[r2SCAN] Ta6Mo5Sn [Immm]: bare conduction-electron plasma energy E_p = 3.68 eV, lowest unscreened intraband plasma energy over electric-field directions = 3.59 eV, lowest plasmon frequency = 22.18 eV, absorptance averaged over the solar spectrum in the opaque limit = 40 %, daylight transmission at 10 nm thickness = 17 %, hyperbolic bandwidth = 0.00 eV